La₂GaSi₂ (No. 12) | r2SCAN | bulk elastic modulus: 72 GPa
LuMnCoSi₂ (No. 129) | PBEsol | bulk elastic modulus: 158 GPa
V₃MnPd₁₂ (No. 123) | r2SCAN | bulk elastic modulus: 176 GPa
Co₂RhSe₄ (No. 2) | r2SCAN | bulk elastic modulus: 89 GPa
HfIrSn (No. 189) | r2SCAN | bulk elastic modulus: 180 GPa
TiPd₅Si₄ (No. 123) | PBEsol | bulk elastic modulus: 172 GPa
Li₂SiWO₆ (No. 146) | PBE0+SOC | bulk elastic modulus: 107 GPa
Zn₂AlPSe₂ (No. 36) | r²SCAN+rVV10 | bulk elastic modulus: 73 GPa